First-principles data

## UAu2Pb in #194
DFT-r2SCAN results
unit cell volume (Z = 2): 191.4 Å³

## PtNiAuGa in P4mm
DFT-r2SCAN results
conventional cell volume: 56.75 Å³
number of formula units Z: 1

## K2NaSb in #225
r2SCAN+rVV10 results
unit cell volume (Z = 4): 563.7 Å³

## CaBeSi2As4 in #82
DFT-PBEsol results
volume of the conventional unit cell: 361.1 Å³
number of formula units Z: 2
volume per atom: 22.57 Å³

## YScS3 in #62
DFT-HSE06 results
conventional cell volume: 424.0 Å³
number of atoms in the cell: 20
volume per atom: 21.20 Å³

## In4AlN2Sb3 in #160
DFT-PBE results
unit cell volume (hexagonal axes, 30 atoms): 787.7 Å³
volume per atom: 26.26 Å³

## Sc3In2N5 in Immm
MACE-MPA-0 (machine-learned potential) results
volume of the conventional unit cell (20 atoms): 240.8 Å³
volume per atom: 12.04 Å³

## CaZrO3 in R-3c
DFT-r2SCAN results
unit-cell volume (hexagonal axes): 396.3 Å³
number of formula units Z: 6
volume per atom: 13.21 Å³

## Ir2WTe6 in #2
r2SCAN+rVV10 results
unit cell volume: 470.2 Å³
number of atoms in the cell: 18
volume per atom: 26.12 Å³

## Mg5HgS4Te2 in #156
DFT-HSE06 results
unit cell volume (Z = 1): 318.5 Å³

## Ga6PAs2Sb3 in #6
DFT-PBE results
unit cell volume (Z = 1): 314.7 Å³

## AuBiO2 in #12
MACE-MPA-0 (machine-learned potential) results
cell volume (Z = 4): 296.8 Å³

## CaCd2AsP in P2/m
HSEsol results
cell volume V: 226.3 Å³
number of atoms in the cell: 10

## BiAl7Si16O42(O2)3 in #1
r2SCAN+rVV10 results
cell volume: 869.0 Å³
number of formula units Z: 1
volume per atom: 12.07 Å³

## CsCl-type TiRu
SCAN+rVV10 results
unit cell volume: 28.58 Å³
number of atoms in the cell: 2
volume per atom: 14.29 Å³

## Ti6Fe4AlIn in #139
BEEF-vdW results
conventional cell volume (24 atoms): 351.9 Å³
volume per atom: 14.66 Å³

## Ho5Ge3C in #193
DFT-r2SCAN results
unit cell volume (18 atoms): 394.6 Å³

## Hf2TiSi2 in #127
DFT-r2SCAN results
volume of the unit cell: 171.1 Å³
number of formula units Z: 2

## Ti2FeIr in #225
DFT-r2SCAN results
cell volume V (16 atoms): 227.7 Å³

## Cd5Zn(OH)S5Cl in #6
HSE06+D3 results
cell volume: 602.0 Å³
number of atoms in the cell: 28

## Zr4GeSi in I422
r2SCAN+D3(BJ)-ATM results
cell volume: 234.2 Å³
number of formula units Z: 2

## InAlPAs in #160
PBEsol+D3 results
cell volume V (hexagonal axes): 287.8 Å³
number of formula units Z: 3

## hcp cadmium metal in #194
DFT-r2SCAN results
cell volume: 44.03 Å³
number of atoms in the cell: 2

## sulvanite-type copper tantalum telluride
r2SCAN+rVV10 results
unit cell volume: 205.7 Å³
number of formula units Z: 1
volume per atom: 25.71 Å³

## NaMnCrF6 in #163
DFT-PBE results
volume of the conventional unit cell: 228.1 Å³
number of formula units Z: 2

## delta-Pd2Al3 in #164
CHGNet 0.3.0 (machine-learned potential) results
cell volume: 81.47 Å³
number of atoms in the cell: 5

## FePtPdNi in #47
PET-OMat-S (machine-learned potential) results
cell volume: 54.36 Å³
number of formula units Z: 1

## MgZrAs2 in R-3m
DFT-r2SCAN results
volume of the conventional unit cell (hexagonal axes): 249.6 Å³
number of formula units Z: 3

## Sr4Hf3TiO12 in #229
r2SCAN+rVV10 results
cell volume V: 534.0 Å³
number of formula units Z: 2

## chalcopyrite copper gallium telluride
PET-OMAD-S (machine-learned potential) results
unit-cell volume: 430.8 Å³
number of formula units Z: 4

## BaAl2O4 in P6322
DFT-r2SCAN results
unit cell volume: 208.6 Å³
number of formula units Z: 2

## TiNb5Sb2 in #115
MACE-MPA-0 (machine-learned potential) results
unit cell volume (8 atoms): 148.8 Å³